Simulation summary

We ran r2SCAN+rVV10 on C28H28Br2Cd2N4O10 (011) (P-1) (outermost layer H, subsurface H and H) and found that its tensile surface stress averaged over directions is 0.0 N/m.

When the Au-Zn-Sn compound Au12Zn3Sn (P4/mmm) is calculated with DFT (PBEsol), the volume is 17 Å³/atom.

We ran r2SCAN with spin–orbit coupling on electrons in the conduction band of SnHgAg2TeSe3 (Cm) (remark: The undoped crystal's own electrons and holes change the coefficient by 10 μV/K or more up to 10¹⁸ per cm³ at 300 K, up to 10¹⁹ at 600 K and up to 10¹⁹ at 900 K, and the second set's often at heavier doping and lower temperature too. Those values hang on the gap, and on giving electrons and holes the same relaxation time. r2SCAN can close a real gap. HSE06 gives these bands a gap of 0.23 eV) and found that its highest power factor over relaxation time (300 K) is 2.8 ×10¹⁰ W/(m K² s), its highest power factor over relaxation time (600 K) is 11 ×10¹⁰ W/(m K² s) and its highest power factor over relaxation time (900 K) is 22 ×10¹⁰ W/(m K² s).

We ran r2SCAN meta-GGA on the La-Sc-In compound LaSc2In3 (P4/mmm) and found that its electrons per atom (filled shells, In 5s) is 1.2, its band centre from the Fermi level (filled shells, In 5s) is -5.81 eV, its electrons per atom (filled shells, In 5p) is 2.3 and its band centre from the Fermi level (filled shells, In 5p) is -2.32 eV.

We ran r2SCAN+rVV10 on CdBaSbF (101) (P4/nmm) (outermost layer Sb, subsurface CdF, from the bulk band edges) and found that its surface ionization energy is 4.3 eV.

When the Y-Sc-Cu compound YSc3Cu4 (P4/mmm) is calculated with r2SCAN meta-GGA, the permittivity at 633 nm (ε1) is -2.4 and the permittivity at 633 nm (ε2) is 8.3.

When CuGeAsS (R3m) is calculated with HSE06 with spin–orbit coupling, the undoped Seebeck coefficient (a, 300 K) is -399 μV/K, the undoped Seebeck coefficient (a, 600 K) is -210 μV/K, the undoped Seebeck coefficient (a, 900 K) is -160 μV/K, the undoped Seebeck coefficient (c, 300 K) is -471 μV/K, the undoped Seebeck coefficient (c, 600 K) is -315 μV/K and the undoped Seebeck coefficient (c, 900 K) is -264 μV/K.

We ran DFT (PBEsol) on AlIn3NP3 (Cm) (+3.6% shear strain between [100] and [010]) and found that its lowest optical phonon at the zone centre (negative if imaginary) is 51.98 cm⁻¹.